crystal	space group	theory	result
HfAl4C4	P-3m1, no. 164	r²SCAN	energy above the convex hull 12 meV/atom; cohesive energy E_c 6.09 eV per atom; N(E_F) 0.12 per eV per atom; bare Sommerfeld coefficient 2.61 mJ/(mol K²); theoretical density 5.29 g cm⁻³; formation energy per atom including spin-orbit coupling -0.407 eV per atom
Ca4Au5In	P4/mmm, no. 123	r²SCAN	energy above the convex hull 92 meV/atom; cohesive energy E_c 3.50 eV per atom; N(E_F) 0.58 per eV per atom; bare Sommerfeld coefficient 13.7 mJ/(mol K²); theoretical density 9.15 g cm⁻³; formation energy per atom including spin-orbit coupling -0.715 eV per atom
Ca2MgNi4Ge3	P-4m2	r²SCAN	energy above the convex hull 52 meV/atom; cohesive energy E_c 4.07 eV per atom; N(E_F) 0.61 per eV per atom; bare Sommerfeld coefficient 14.4 mJ/(mol K²); theoretical density 5.59 g cm⁻³
Hf2ZrNbN	P4/mmm, no. 123	r²SCAN	energy above the convex hull 72 meV/atom; cohesive energy E_c 6.69 eV per atom; N(E_F) 0.54 per eV per atom; bare Sommerfeld coefficient 6.35 mJ/(mol K²); theoretical density 10.37 g cm⁻³; formation energy per atom including spin-orbit coupling -0.770 eV per atom